| Crystal | Space group | Functional | Result |
|---|---|---|---|
| Mg3 S2 Se2 Zn1 | No. 160 | r2SCAN meta-GGA | density 3.171 g/cc; average nearest-neighbor distance 2.449 Å; a-axis lattice constant 4.047 Å; c-axis length 39.92 Å; average Zn-site bond length (4 nearest neighbors) 2.410 Å |
| niobium nickel silicide Nb2Ni3Si | No. 11 | r2SCAN meta-GGA | density 8.16 g/cc; energy above the lowest-energy combination of other phases 71 meV/atom; atomisation energy per atom 5.69 eV per atom; N(EF) 0.79 per eV per atom |